Calculated properties

When a scandium vacancy in orthorhombic ScAsS3 (Pnma) is calculated with r²SCAN+rVV10 with HSE06 band edges (remark: further charges may be stable), the charge-state transition level (+/-) referenced to the VBM is 0.86 eV, the charge-state transition level (+/-) under the CBM is 0.73 eV, the charge-state transition level (-/3-) referenced to the VBM is 1.20 eV and the charge-state transition level (-/3-) under the CBM is 0.39 eV.

When a carbon-on-nitrogen substitution in chalcopyrite Ga0.5Al0.5N is calculated with r²SCAN with HSE06 band edges, the charge-state transition level (0/-) referenced to the VBM is 1.51 eV and the charge-state transition level (0/-) under the CBM is 2.72 eV.

When a manganese vacancy in monoclinic manganese tetraphosphide (MnP4) (Cc) (site 4a at 0.22 0.23 0.22) is calculated with r²SCAN with HSE06 band edges (remark: further charges may be stable), the charge-state transition level (-/2-) referenced to the VBM is 1.14 eV and the charge-state transition level (-/2-) under the CBM is 0.58 eV.

When Al on Si's site in Cu2BeSiS4 (I-42m) is calculated with r²SCAN with HSE06 band edges, the charge-state transition level (0/-) referenced to the VBM is 0.02 eV and the charge-state transition level (0/-) under the CBM is 2.69 eV.